Computed values

We ran r2SCAN+U on normal spinel magnesium indium oxide and found that its magnetic moment per formula unit is 0.00 μB.

When tetragonal Al<sub>2</sub>Cu<sub>10</sub>Li<sub>5</sub>Si<sub>3</sub> (I4/mmm, no. 139) is calculated with r2SCAN, the total magnetic moment is 0.00 μB per formula unit.

We ran r2SCAN+rVV10 on La2TeS2 (I-42d) and found that its magnetic moment is 0.00 μB/formula unit.

When Mo4B (P-4m2) is calculated with r2SCAN, the magnetic moment is 0.00 μB/formula unit.

When rhombohedral Cl<sub>6</sub>LiW (R3, no. 146) is calculated with r2SCAN (remark: the magnetic order is undecided), the total magnetic moment per formula unit is 1.00 Bohr magnetons.

We ran r2SCAN+rVV10 on tetragonal Bi<sub>2</sub>La (I4/mmm, no. 139) and found that its total magnetic moment is 0.00 μB/formula unit.

We ran r2SCAN on triclinic CaMg<sub>3</sub>O<sub>12</sub>Te<sub>4</sub> (P-1, no. 2) and found that its net moment per formula unit is 0.00 μB.

When Sc2GaC (P63/mmc) is calculated with r2SCAN, the magnetic moment is 0.00 μB/formula unit.